DFT results

CaPdAgPb2 in I-4m2 / GGA-PBEsol / ΔH_f: -0.22 eV/atom
Ti3Ta in Imm2 / r²SCAN / ΔH_f: 0.07 eV/atom
Ag3In2Sn2 in C2/m / r²SCAN / ΔH_f: 0.07 eV/atom
SrLa2PbO6 in R-3 / GGA-PBEsol / ΔH_f: -2.56 eV/atom
BiCu2Br6 in C2/m / r2SCAN+rVV10 / ΔH_f: -0.55 eV/atom
LaRhPtGa2 in P4/nmm / r²SCAN / ΔH_f: -1.03 eV/atom
Ru4Ni2Al3Ga3 in I4/mmm / vdW-DF (remark: doubtful: it includes the strain energy of another functional's geometry) / ΔH_f: -0.38 eV/atom
RaLaFe2O5 in Pmm2 / r²SCAN / ΔH_f: -2.46 eV/atom